Computed values

Q: What does PBEsol give for cubic PdZnP (F$\bar{4}$3m, cubic)?
A: The volume of the unit cell (12 atoms) is 184.6 Å³.

Q: What does PBEsol give for tetragonal AlLiCs$_{2}$I$_{6}$ (P4/mmm, tetragonal)?
A: The volume of the unit cell is 382.4 Å³ and the number of atoms in the cell is 10.

Q: What does PBEsol give for rhombohedral AgLi$_{3}$F$_{6}$ (R3, rhombohedral)?
A: The volume of the unit cell (hexagonal axes) is 314.1 Å³, the number of formula units Z is 3 and the volume per atom is 10.47 Å³.

Q: What does LDA give for trigonal Nb$_{3}$TiO$_{8}$ (P$\bar{3}$m1, trigonal) (remark: doubtful)?
A: The volume of the unit cell (12 atoms) is 142.0 Å³.

Q: What does PBEsol give for rhombohedral Sb$_{4}$AlN$_{5}$ (R3m, rhombohedral)?
A: The volume of the unit cell (hexagonal axes, 30 atoms) is 539.1 Å³.

Task: estimate the SevenNet-0 (machine-learned potential) result for orthorhombic PtCoFe (Imm2, orthorhombic).
Answer: volume of the unit cell 77.33 Å³, number of formula units Z 2 and volume per atom 12.89 Å³

Q: What does r²SCAN give for hexagonal Tl$_{3}$SbO$_{3}$ (P6$_{3}$, hexagonal)?
A: The volume of the unit cell is 359.4 Å³ and the number of atoms in the cell is 14.

Task: estimate the SevenNet-0 (machine-learned potential) result for TiGaBr6 (R-3).
Answer: volume of the unit cell (hexagonal axes, Z = 3) 697.5 Å³

Q: What does r2SCAN+rVV10 give for Ba4NTe (C2/c)?
A: The volume of the unit cell is 1097 Å³ and the number of formula units Z is 4.

Q: What does r2SCAN+U+rVV10 give for delafossite CuFeO2 (R-3m)?
A: The volume of the unit cell (hexagonal axes, 12 atoms) is 136.2 Å³ and the volume per atom is 11.35 Å³.

Task: estimate the PBEsol result for tetragonal Bi$_{2}$PrO$_{4}$Cl (P4/mmm, tetragonal).
Answer: volume of the unit cell (Z = 1) 134.6 Å³

Task: estimate the EAM (force field) result for trigonal Cu$_{2}$Pt (P$\bar{3}$m1, trigonal).
Answer: volume of the unit cell (3 atoms) 37.33 Å³